Formula & Symmetry & Theory & Result \\
\hline
Pd$_{6}$InSb & P4/mmm, tetragonal & DFT (r2SCAN) & EFG V$_{zz}$ (In) 1.05 ×10²¹ V/m²; (V$_{xx}$ − V$_{yy}$)/V$_{zz}$ at the In site 0.00; magnitude of e²qQ/h at the In site 19.7 MHz; highest pure quadrupole resonance frequency of indium 3.28 MHz; EFG V$_{zz}$ (Sb) -0.20 ×10²¹ V/m²; (V$_{xx}$ − V$_{yy}$)/V$_{zz}$ at the Sb site 0.00 \\
C7H13FeNO9 & P-1 & r2SCAN+U+rVV10 & EFG V$_{zz}$ (N) -7.70 ×10²¹ V/m²; (V$_{xx}$ − V$_{yy}$)/V$_{zz}$ at the N site 0.20; magnitude of e²qQ/h at the N site 3.81 MHz; highest pure quadrupole resonance frequency of nitrogen 3.04 MHz \\
TiTa$_{2}$Rh$_{3}$ & Cmmm, orthorhombic & DFT (r2SCAN) & EFG V$_{zz}$ (Ti) 0.86 ×10²¹ V/m²; (V$_{xx}$ − V$_{yy}$)/V$_{zz}$ at the Ti site 0.13; magnitude of e²qQ/h at the Ti site 5.14 MHz; highest pure quadrupole resonance frequency of titanium 1.10 MHz \\
RbBe$_{2}$PH$_{2}$ & Cmcm, orthorhombic & DFT (r2SCAN) & EFG V$_{zz}$ (Rb) -1.65 ×10²¹ V/m²; (V$_{xx}$ − V$_{yy}$)/V$_{zz}$ at the Rb site 0.53; magnitude of e²qQ/h at the Rb site 5.32 MHz; highest pure quadrupole resonance frequency of rubidium 2.78 MHz; EFG V$_{zz}$ (Be) -0.26 ×10²¹ V/m²; (V$_{xx}$ − V$_{yy}$)/V$_{zz}$ at the Be site 0.46 \\
ThRh2Ga & P63/mmc & DFT (r2SCAN) & EFG V$_{zz}$ (Th) -21.8 ×10²¹ V/m²; (V$_{xx}$ − V$_{yy}$)/V$_{zz}$ at the Th site 0.00; magnitude of e²qQ/h at the Th site 1638 MHz; highest pure quadrupole resonance frequency of thorium 491 MHz; EFG V$_{zz}$ (Rh) 2.39 ×10²¹ V/m²; (V$_{xx}$ − V$_{yy}$)/V$_{zz}$ at the Rh site 0.00 \\
Ca$_{3}$Pd$_{4}$Sb$_{2}$ & C2/m, monoclinic & DFT (r2SCAN) & EFG V$_{zz}$ (Sb) -7.45 ×10²¹ V/m²; (V$_{xx}$ − V$_{yy}$)/V$_{zz}$ at the Sb site 0.21; magnitude of e²qQ/h at the Sb site 97.8 MHz; highest pure quadrupole resonance frequency of antimony 29.1 MHz \\
Hf$_{3}$Pt$_{3}$Zn$_{2}$ & P6$_{3}$/mcm, hexagonal & DFT (r2SCAN) & EFG V$_{zz}$ (Zn) 0.31 ×10²¹ V/m²; (V$_{xx}$ − V$_{yy}$)/V$_{zz}$ at the Zn site 0.00 \\
LiBr7 & P-1 & r2SCAN+rVV10 & EFG V$_{zz}$ (Li) -0.107 ×10²¹ V/m²; (V$_{xx}$ − V$_{yy}$)/V$_{zz}$ at the Li site 0.32; magnitude of e²qQ/h at the Li site 0.103 MHz; highest pure quadrupole resonance frequency of lithium 0.053 MHz \\